First-principles data

## Ba3P2Se8 (P2_1/c), Ba_i center, at the chemical potential limit most favorable to the defect
r2SCAN+rVV10 with HSE06 band edges results
remark: further charges may be stable
defect formation energy at mid-gap: 3.25 eV

## rubidium platinum oxide RbPtO2 (Cmcm)
r2SCAN meta-GGA results
energy above hull (E_hull): 10 meV/atom
cohesive energy per atom: 4.08 eV atom⁻¹
density: 5.93 g cm⁻³
formation energy with SOC: -1.058 eV atom⁻¹

## luzonite-type In0.25Ga0.75P, Si_Ga center
DD-RSH-CAM results
(0/+) CTL above the VBM: 2.13 eV
(0/+) CTL below the CBM: 0.02 eV

## CaTi5O11 (Pnma)
r2SCAN meta-GGA results
elastic modulus c44: 70.7 GPa
elastic modulus c55: 66.1 GPa
elastic modulus c66: 70.0 GPa

## Ti3Co2Cu intermetallic (P4/mmm)
r2SCAN meta-GGA results
compression modulus: 150 GPa

## Ru2Ir9Co intermetallic (P4/mmm), (100) in-plane biaxial strain of -0.5%
optPBE-vdW results
remark: doubtful
magnetic moment per atom: 0.04 μ_B/atom

## FeCo intermetallic (P2_1/m)
r2SCAN meta-GGA results
worst-axis ρ0λ: 9.59 ×10⁻¹⁶ Ω m²
transport spin polarization Pt: 73 %

## Pt7Ni2 intermetallic (P-31m), +2.4% (11-20) biaxial strain, out-of-plane dimension fixed
r2SCAN meta-GGA results
lowest q = 0 optical phonon frequency ν_opt (minus sign if imaginary): 53.08 1/cm